At the r2SCAN+rVV10 with HSE06 band edges level, substitutional nitrogen on the sulfur site (NS) in TiS3 (space group P21/m) (crystallographic site 2e, x/a = 0.62, y/b = 0.25, z/c = 0.83) shows a (0/1-) defect level above the top of the valence band of 0.48 eV and a (0/1-) defect level below the bottom of the conduction band of 0.61 eV.
At the HSE06 level, substitutional lithium on the magnesium site (LiMg) in antifluorite Mg2Sn shows a (0/1-) defect level above the top of the valence band of 0.01 eV and a (0/1-) defect level below the bottom of the conduction band of 0.18 eV.
According to DD-RSH-CAM, antisite zinc on the tellurium sublattice (ZnTe) in ordered Mg0.75Zn0.25Te (space group P-43m) (remark: further charges may be stable) has a (1-/2-) defect level above the top of the valence band of 3.29 eV and a (1-/2-) defect level below the bottom of the conduction band of 0.18 eV.
At the r2SCAN with HSE06 band edges level, substitutional tin on the bismuth site (SnBi) in BiCuOSe (space group P4/nmm) shows a (0/1-) defect level above the top of the valence band of 0.00 eV and a (0/1-) defect level below the bottom of the conduction band of 1.13 eV.